Computed values

Crystal; Space group; System; Functional; Result
TaAs; I41md; (101) surface, ending in half a plane of As over Ta and, on the other side, ending in half a plane of As over As and Ta; DFT (r2SCAN); "mean surface excess energy per unit area 2.21 J/m^2; tensile surface stress averaged over both faces and all in-plane directions 2.1 N/m"
La3Y7; C2/m; -; DFT (r2SCAN); "Drude plasma frequency 1.85 eV; √⟨v_F²⟩ 1.99 ×10⁵ m/s; interconnect figure of merit ρλ 30.5 ×10⁻¹⁶ Ω m²; ħω_p,min 1.30 eV; largest principal plasma frequency 2.15 eV; ρλ along the most favorable axis 21.6 ×10⁻¹⁶ Ω m²"
La₆SiSe₃S₂(001) surface; C2/m, monoclinic; top layer S, then La, Se and La; r²SCAN+rVV10; vacuum work function 3.25 eV
C₄H₁₄F₅InN₂; Ibam, orthorhombic; -; r²SCAN+rVV10; "average QTAIM charge of N -1.16 e; average QTAIM charge of H 0.24 e; average QTAIM charge of In 2.20 e; average QTAIM charge of C 0.16 e; average QTAIM charge of F -0.79 e"